Computed values

DFT-PBEsol predicts that Au2TaTi5 (P-4m2) has a resistivity at 300 K of 28 μΩ cm.
DFT-PBEsol gives Cu3Ni2Ba (P6/mmm) a resistivity at 300 K of 19 μΩ cm.
DFT-PBEsol predicts that Os3VB8 (P6_3/mmc) has a resistivity at 300 K of 11 μΩ cm.
DFT-r2SCAN gives Al7Au3Ho (R-3c) a resistivity at 300 K of 18 μΩ cm.
DFT-PBEsol predicts that YPt6B2 (P6/mmm) (on the lattice of CaPt6B2) has a resistivity at 300 K of 8 μΩ cm.
DFT-r2SCAN gives MgZn2-type Mg2Yb a resistivity at 300 K of 13 μΩ cm.
DFT-r2SCAN gives RhZr3Hf2 (R-3m) (constrained to the Hf2Ti3Rh lattice) a resistivity at 300 K of 67 μΩ cm.
DFT-PBEsol gives CuRhMo (Imm2) (remark: doubtful) a resistivity at 300 K of 24 μΩ cm.
DFT-r2SCAN gives Sn4Ni3 (C2/m) a resistivity at 300 K of 13 μΩ cm. In the lab, it shows a resistivity of 28.5 μΩ cm (293 K).
DFT-r2SCAN gives ZrVAg (P4/nmm) a resistivity at 300 K of 47 μΩ cm.
DFT-PBEsol gives HfCo2Si2 (I4/mmm) (+1.5% biaxial strain parallel to (100)) a resistivity at 300 K of 13 μΩ cm.
DFT-r2SCAN predicts that CoCaSi (P4/nmm) has a resistivity at 300 K of 21 μΩ cm.
DFT-r2SCAN gives NiRh3Be16Al4 (P-43m) a resistivity at 300 K of 41 μΩ cm.
DFT-PBEsol predicts that LiIr2Zr (P4/mmm) has a resistivity at 300 K of 18 μΩ cm.
DFT-PBEsol gives NiPt2W (Pmmm) a resistivity at 300 K of 9 μΩ cm.
DFT-PBEsol predicts that MoNb3C2N2 (P3m1) has a resistivity at 300 K of 26 μΩ cm.
DFT-r2SCAN gives ZrTi3C2As2 (P3m1) (constrained to the Ti3TaC2As2 lattice) a resistivity at 300 K of 50 μΩ cm.
DFT-PBEsol predicts that ScY4 (I4/m) (constrained to the La4Sc lattice) has a resistivity at 300 K of 59 μΩ cm.